## Ag5Cu3 (I4mm, tetragonal)
OFR2 results
remark: doubtful: it includes the strain energy of another functional's geometry
E_f: 0.08 eV atom⁻¹

## RuSbO4 (P2_1/c, monoclinic)
r2SCAN results
occupation n_2p per O atom: 5.0
occupied O 2p band centre relative to the VBM: -5.29 eV

## Na3Ca2TaO6 (Fddd, orthorhombic)
r2SCAN results
elastic modulus c44: 66.4 GPa
elastic modulus c55: 49.2 GPa
elastic modulus c66: 72.6 GPa

## Bi2CuPtO6 (P2_1/c, monoclinic)
r2SCAN+U results
largest sphere-integrated spin magnetic moment: 0.64 Bohr magnetons
energy change from the most favourable altermagnetic order to the most favourable competing order: -4.7 meV per magnetic atom

## HfTi2Se6 (P-31m, trigonal)
r2SCAN+rVV10 results
Bader partial charge averaged over Hf sites: 2.04 e
Bader partial charge averaged over Ti sites: 1.73 e
Bader partial charge averaged over Se sites: -0.92 e

## Cs3K2AuBi2 (R-3m, rhombohedral), sheared by +1.8% between the [0001] and [11-20] axes
PBEsol results
electron effective mass m*: 0.15 m_e

## Sb2Se3 (antimony(III) selenide) (Fdd2, orthorhombic)
r2SCAN+rVV10 results
effective hole mass parallel to b: 0.059 m_e
a-axis hole effective mass: 0.58 m_e
hole effective mass along [001]: 0.67 m_e

## MgCr2Te4 (Fd-3m)
r2SCAN+rVV10 results
electron effective mass for density of states calculations: 1.7 m_e
300 K effective density of conduction-band states NC: 5.4e+19 cm^-3
gap to the next-higher conduction band in the same spin channel: 0.00 eV
spin splitting between the conduction band edges: 0.57 eV
hole effective mass mh*: 1.1 m_e
hole DOS effective mass: 1.5 m_e

## MoO3 (P63)
HSE06 results
ε(0): 13.2
experiment: MoO3 (Pnma): static permittivity = 35 (298 K)

## Co3IrSe8 (C2/m, monoclinic)
r2SCAN+rVV10 results
N(EF): 0.65 per eV per atom

## La2Te2S (Ibam)
r2SCAN+rVV10 results
average atomic basin volume of lanthanum from Bader analysis: 23.1 Å^3
average atomic basin volume of tellurium from Bader analysis: 45.9 Å^3
average atomic basin volume of sulfur from Bader analysis: 28.3 Å^3

## VTlH (I4/mmm, tetragonal)
r2SCAN results
E_f: 0.12 eV atom⁻¹

## Mn2Pd3Au3 (Pmmm, orthorhombic)
HSE06 results
average DOS within approximately ±0.2 eV of the Fermi level: 0.201 states/eV per atom
spin polarization around the Fermi energy: 41.02 %
maximum spin magnetic moment on a single atom: 4.536 Bohr magnetons

## rutile-type cobalt difluoride
r2SCAN+U results
mean atomic spin moment of cobalt including its induced spin density: 3 Bohr magnetons

## KSn2P2 (R-3m)
r2SCAN+rVV10 results
visible light transmittance of a 10 nm film: 40 %
hyperbolic bandwidth: 0.22 eV
average interband ε₂ between 800 and 2500 nm: 5.2

## Hf3AlN (Cmcm), (010) surface
r2SCAN results
E_surf: 2.24 J m-2

## rutile germanium oxide(100) slab, 4.4 Å slab
HSE06@PBE results
VBM depth below vacuum: 9.98 eV

## YRh4Ga3 (P4/mmm, tetragonal)
r2SCAN results
average volume per atom: 15.0 A^3/atom

## SrMg3SiN4 (I4_1/a, tetragonal)
r2SCAN results
B0: 129 GPa

## Fm-3m MgO(100)/R-3m RbSmO2(0001)
r2SCAN+rVV10 results
W_sep: 0.124 J m-2
d_min (film–substrate): 4.18 Å
potential step due to the interface dipole: 0.257 eV

## C6H6ClO2PSn (P-1, triclinic)
HSE06 results
computed bandgap: 4.55 eV

## Pm-3m SrTiO3(100)/I4/mmm Sr2TiO4(001)
r2SCAN+rVV10 results
W_sep: 2.98 J m-2
d_min (film–substrate): 1.95 Å
potential step due to the interface dipole: 2.60 eV

## Li3Rh3GeO8 (R-3m)
r2SCAN results
E_f: -1.52 eV atom⁻¹

## Ba3BO4F (I4/mcm, tetragonal)
G0W0 with spin-orbit coupling results
computed bandgap: 5.70 eV